First-principles data

At the DFT-r2SCAN level, amorphous Zr62Si26Ti12 (remark: a learned potential made the glass) shows a Kubo–Greenwood electrical resistivity at 300 K of 189 uOhm cm.

At the DFT-r2SCAN level, a-Ni66W34 (remark: a learned potential made the glass; some cells are partly ordered) shows a Kubo–Greenwood electrical resistivity at 300 K of 134 uOhm cm.